Ni2Pd2Au (Pmmn), 2 + 2 superlattice / DFT-HSE06 / density of states within about 0.4 eV of the Fermi level: 0.325 states/eV per atom / spin polarisation near the Fermi level: -35.50 % / largest spin moment on one atom: 1.012 μB